Calculated properties

SnIn₂S (I4̄2d) | r2SCAN | unit cell volume (16 atoms): 497.4 Å³
PdPt₉Mg₂ (P4/mmm) | rev-vdW-DF2 | unit cell volume: 183.0 Å³ | number of formula units Z: 1 | volume per atom: 15.25 Å³
ScSiTe3 (P-31m) | r2SCAN+D3(BJ) | unit cell volume (10 atoms): 304.9 Å³ | volume per atom: 30.49 Å³
SiSn (P3m1) | PET-MAD-S 1.6 (machine-learned potential) | unit cell volume (20 atoms): 547.9 Å³ | volume per atom: 27.40 Å³
Bi₄Cs₂OF₁₂ (F4̄3m) | r2SCAN+rVV10 | unit cell volume (76 atoms): 1491 Å³ | volume per atom: 19.62 Å³
PtNb₂Se₆ (C2/m) | r2SCAN+rVV10 | unit cell volume (18 atoms): 399.4 Å³
TiCo7 (P-6m2) | MEAM (force field) | unit cell volume (8 atoms): 91.25 Å³
Y₃ScGeBiSe₂ (Pm) | HSE06 | unit cell volume: 202.6 Å³ | number of atoms in the cell: 8